formula & symmetry & case & method & result \\
\hline
La5In3Br & P63/mcm & - & r²SCAN & worst-axis ρ0λ 66.7 ×10⁻¹⁶ Ω m² \\
Pt₃La₄Te & #194 & - & r²SCAN & dip position in the reflection spectrum 510 nm; minimum reflectance of the dip 17 % \\
K₂Se₂O₇ & #15 & - & HSE06+D3 & calculated lowest direct bandgap 5.64 eV; theoretical density 3.28 g/cc; signed distance to the hull of all other phases (positive above) -24 meV per atom \\
HPC-bismuth oxide & - & - & r²SCAN + spin-orbit coupling & thermoelectric power of the undoped crystal parallel to the a axis at 900 K -910 μV K⁻¹; intrinsic Seebeck coefficient along the c axis at 900 K 68 μV K⁻¹ \\
NbNa₅O₅ & #15 & - & r²SCAN + spin-orbit coupling & spin-orbit-induced spin splitting in the valence band 0.00 meV; valence-band spin-splitting strength αv 0.00 eV Å; spin splitting of the conduction band 0.00 meV; conduction-band spin-splitting coefficient α 0.00 eV Å \\
La3Ag2Si4 & C2/m & - & r²SCAN & lanthanum 5d density of states at the Fermi energy per eV per lanthanum atom 1.02; lanthanum 4f density of states at the Fermi energy per eV per lanthanum atom 0.068; silver 4d density of states at the Fermi energy per eV per silver atom 0.061; silicon 3p density of states at the Fermi energy per eV per silicon atom 0.19 \\
In₀.₅₆₂₅Al₀.₄₃₇₅As₀.₈₇₅Sb₀.₁₂₅–Al₀.₈₁₂₅Ga₀.₁₈₇₅As₀.₃₁₂₅Sb₀.₆₈₇₅ heterointerface grown on GaSb(001) & - & - & HSE06 + spin-orbit coupling & electron barrier from In₀.₅₆₂₅Al₀.₄₃₇₅As₀.₈₇₅Sb₀.₁₂₅ into Al₀.₈₁₂₅Ga₀.₁₈₇₅As₀.₃₁₂₅Sb₀.₆₈₇₅ 0.687 eV; hole barrier from In₀.₅₆₂₅Al₀.₄₃₇₅As₀.₈₇₅Sb₀.₁₂₅ into Al₀.₈₁₂₅Ga₀.₁₈₇₅As₀.₃₁₂₅Sb₀.₆₈₇₅ -0.169 eV; calculated band gap of In₀.₅₆₂₅Al₀.₄₃₇₅As₀.₈₇₅Sb₀.₁₂₅ 0.772 eV; calculated band gap of Al₀.₈₁₂₅Ga₀.₁₈₇₅As₀.₃₁₂₅Sb₀.₆₈₇₅ 1.290 eV \\
Ba₃As₁₄ (010) & #14 & half a plane of BaAs₂ termination above As, As, As, Ba, As, 2 As, 2 As, As, Ba, As, As, As and BaAs₂, from the bulk band edges & r²SCAN+rVV10 & surface ionization potential (IP) 3.9 eV \\
ZnCa₂N₂ & #139 & neutral Zn vacancy, Zn-rich & r²SCAN & ΔEf 2.9 eV \\
InVMo2O8 & P-3m1 & - & r²SCAN+U & hull distance 193 meV per atom; theoretical density 3.96 g/cc \\
AgPdSnS4 & Imma & - & r²SCAN & mean net atomic charge of Ag from Bader analysis 0.45 e; mean net atomic charge of Pd from Bader analysis 0.56 e; mean net atomic charge of Sn from Bader analysis 1.66 e; mean net atomic charge of S from Bader analysis -0.67 e \\
magnesium telluride (MgTe) & #166 & at 300 K & r²SCAN+rVV10 & phonon thermal conductivity in the a direction inside one 100 nm grain 5.0 W/m·K; lattice thermal conductivity along the b axis within a single 100 nm grain 5.0 W/m·K; intragrain lattice thermal conductivity along c for a grain size of 100 nm 0.81 W/m·K \\
CdBiSe₂Br & #62 & at 300 K & r²SCAN+rVV10 & phonon thermal conductivity 0.78 W/m·K; monoisotopic lattice thermal conductivity 0.79 W/m·K; lattice thermal conductivity κL for 100 nm grains 0.67 W/m·K; lattice contribution to the thermal diffusivity 0.53 mm²/s; volumetric heat capacity at constant volume 1.49 MJ/(m³ K); heat-capacity-weighted relative anharmonic linewidth (% of phonon frequency) 5.3 \\
Ru₅Sc₂B₂As & #127 & - & r²SCAN & DOS at the Fermi level 0.54 per eV per atom \\
MnRh5 & Amm2 & - & r²SCAN & manganese 3d density of states at the Fermi energy per eV per manganese atom 0.61; rhodium 4d density of states at the Fermi energy per eV per rhodium atom 1.45 \\
AlGa₅InAs₇ & #160 & - & r²SCAN+SOC & heat of formation -0.5 eV/atom \\